Simulation summary

Crystal, Symmetry, System, Method, Computed direct band gap [eV], Median photon energy hν for optical transitions [eV]
BaSr3O8, Pmm2, sheared by +3.38% between the [001] and [100] axes, evGW0@r2SCAN, 5.815, 12.91